Computed values

Within r2SCAN+U, SrLaMnTiO6 (#7) is found to have a conduction-band density-of-states effective mass of 0.99 m_0, an effective conduction band density of states (300 K) of 2.5e+19 cm^-3, a CB1–CB2 separation within the CBM spin channel of 0.20 eV, a mh* of 0.89 m_0, a hole DOS mass mdh of 2.9 m_0 and a Nv at 300 K of 1.2e+20 cm^-3.
Within r²SCAN, PdPt2Zn8 (#71) is found to have an interband ε2 at 3 eV of 9.1 and an interband ε2 at 5 eV of 6.6.
Zn2InGa6 (#12) was studied in r²SCAN, where its intraband plasma frequency equals 7.58 eV, its Fermi velocity vF (rms) equals 11.0 ×10⁵ m/s, its electrical resistivity times electron MFP equals 10.1 ×10⁻¹⁶ Ω m², its minimum unscreened plasma frequency equals 5.99 eV, its ħω_p (max) equals 8.72 eV and its resistivity × MFP along the best axis equals 8.24 ×10⁻¹⁶ Ω m².
Within r2SCAN+SOC, hole carriers in boron nitride (#42) is found to have a thermoelectric power (TEP) at 900 K with doping of 1e+18 per cubic centimetre of 721 uV/K, a thermoelectric power (TEP) at 900 K with doping of 1e+19 per cubic centimetre of 523 uV/K, a thermoelectric power (TEP) at 900 K with doping of 1e+20 per cubic centimetre of 328 uV/K and a thermoelectric power (TEP) at 900 K with doping of 1e+21 per cubic centimetre of 158 uV/K.